Computed values

Compound	Space group	Theory	Result
SnSi3C4	P3m1	PET-OMat-S (machine-learned potential)	volume of the conventional unit cell 95.21 Å³; number of formula units Z 1; volume per atom 11.90 Å³
Hf4Zr8Ag3Au	I4/mmm	PBEsol	cell volume 659.2 Å³; number of atoms in the cell 32